First-principles data

Within HSE06, MgCd$_{3}$S$_{3}$Se [Pmmm] ((100) plane strained biaxially by +1.5%) is found to have a theoretical minimum direct band gap of 0.972 eV, an E$_{strained}$ − E$_{unstrained}$ of 3.415 meV/atom and an average in-plane normal stress (+ tensile, − compressive) of 2.041 GPa.